Ba2SrIrO6 in C2/m, #12
functional: DFT (r2SCAN)
largest atomic magnetic moment: 1.19 μB
saturation magnetic polarisation Js: 0.00 T
E(lowest non-FM order) − E(FM): -39 meV per magnetic atom

LaH2At in Pmmn, #59
functional: DFT (r2SCAN)
principal EFG component Vzz at the La site: 17.9 ×10²¹ V/m²
La quadrupolar asymmetry parameter ηQ: 0.20
magnitude of e²qQ/h at the La site: 89.0 MHz
frequency of the uppermost La NQR line: 19.0 MHz
principal EFG component Vzz at the H site: -0.34 ×10²¹ V/m²
H quadrupolar asymmetry parameter ηQ: 0.23

MgCrVS4 in Imma
functional: DFT (r2SCAN)
K0: 86 GPa

ordered ZrTiGe0.5Si0.5 in P4mm, #99
functional: DFT (r2SCAN)
G: 76.3 GPa
modulus of elasticity: 192 GPa
Poisson ratio: 0.26
density ρ: 5.83 g/cc
hydrostatic bulk modulus: 131 GPa
A^U: 1.5